Simulation summary

* H$_{3}$Rb$_{3}$S$_{2}$Se (space group P2$_{1}$/c): derived from HSE06, and from the study of self-trapping (r²SCAN+rVV10, with the carrier's self-interaction removed), with any spin-orbit correction calculated conduction band minimum relative to the small hole polaron level, with any spin-orbit correction to E$_{g}$ 1.81 eV